Formula; Space group; Theory; Remark; Result
CaS; No. 194; DFT-PBEsol; -; "cell volume 90.67 Å³; number of atoms in the cell 4"
Ag2Pb3Se4; C2/m; r²SCAN+rVV10; -; volume of the conventional unit cell (Z = 2) 458.6 Å³
Lu2O3; No. 62; DFT-r2SCAN; -; "cell volume 238.6 Å³; number of atoms in the cell 20"
hexagonal Na3Sb; No. 194; PBE+D3(BJ); -; unit cell volume (8 atoms) 222.9 Å³
Ir2Nb2Y; No. 139; DFT-r2SCAN; -; "cell volume (Z = 2) 204.7 Å³; volume per atom 20.47 Å³"
Cs6MgGe6Si2; Pa-3; DFT-HSE06; -; cell volume (60 atoms) 2563 Å³
AsCuYb; No. 194; DFT-r2SCAN; -; "unit cell volume 114.2 Å³; number of atoms in the cell 6; volume per atom 19.03 Å³"
Cu4In2MgSc; No. 123; DFT-r2SCAN; -; "cell volume V 127.4 Å³; number of formula units Z 1; volume per atom 15.93 Å³"
AgCu2NiCl6; R-3; r²SCAN+U; -; "unit-cell volume (hexagonal axes, Z = 3) 634.5 Å³; volume per atom 21.15 Å³"
ClFO3; No. 160; r²SCAN+rVV10; -; unit-cell volume (hexagonal axes, Z = 3) 234.9 Å³
PdCoSn; P4/nmm; DFT-PBEsol; -; "cell volume V (6 atoms) 94.03 Å³; volume per atom 15.67 Å³"
MgPb4S5; No. 166; vdW-DF-cx; -; "unit-cell volume (hexagonal axes, 30 atoms) 744.0 Å³; volume per atom 24.80 Å³"
GaPd2Zr; No. 225; DFT-PBE; -; unit-cell volume (Z = 4) 269.6 Å³
Fe2O3; No. 156; r²SCAN+U; -; conventional cell volume (Z = 8) 444.4 Å³
CuNb2Ru; No. 225; DFT-PBEsol; -; "cell volume V (Z = 4) 243.4 Å³; volume per atom 15.21 Å³"
NiSbTi; No. 216; DFT-r2SCAN; -; "unit-cell volume 207.1 Å³; number of atoms in the cell 12"
MnCo3; P2/m; DFT-PBE; -; volume of the unit cell (Z = 1) 46.25 Å³
LuAsO4; I41/a; optB86b-vdW; -; "cell volume (24 atoms) 272.8 Å³; volume per atom 11.37 Å³"
MgO2V; No. 12; MS-PBEl; -; "cell volume V 78.50 Å³; number of atoms in the cell 8; volume per atom 9.813 Å³"
La2LiMnO6; No. 14; r²SCAN+U; -; "volume of the unit cell (Z = 2) 229.2 Å³; volume per atom 11.46 Å³"
ordered SnTe0.25Se1.75; No. 160; DFT-r2SCAN; -; "volume of the unit cell (hexagonal axes) 1014 Å³; number of atoms in the cell 36; volume per atom 28.16 Å³"
Mn2Sn; No. 129; DFT-HSE06; doubtful; "unit cell volume (6 atoms) 120.0 Å³; volume per atom 20.01 Å³"
As2GaIn5P4; No. 1; r²SCAN+rVV10; -; "conventional cell volume (12 atoms) 303.9 Å³; volume per atom 25.33 Å³"
Li2TaVO6; R3; DFT-PBE; -; cell volume (hexagonal axes, Z = 3) 309.3 Å³
Mg2CdZnTe4; R3m; MACE-MPA-0 (machine-learned potential); -; "volume of the unit cell (hexagonal axes) 812.3 Å³; number of formula units Z 3"
AuNi8Sn4Te8; No. 194; DFT-r2SCAN; -; "unit cell volume (Z = 2) 887.0 Å³; volume per atom 21.12 Å³"
IrMo8Nb4Rh3; No. 8; PET-MAD-S 1.6 (machine-learned potential); -; "unit-cell volume 504.5 Å³; number of formula units Z 2"
Al2BiO6Sb; No. 146; r²SCAN+rVV10; -; unit cell volume (hexagonal axes, 30 atoms) 420.6 Å³
I5Na2Rb3; No. 71; DFT (LDA); -; "volume of the unit cell 728.2 Å³; number of formula units Z 2"
beta′-MoO3; No. 14; DFT-PBEsol; -; cell volume V (Z = 8) 436.3 Å³
NbPV; No. 62; DFT-r2SCAN; -; unit-cell volume (12 atoms) 167.3 Å³
TiCrN2; P3m1; PET-OMat-S (machine-learned potential); -; "cell volume V 110.0 Å³; number of atoms in the cell 12"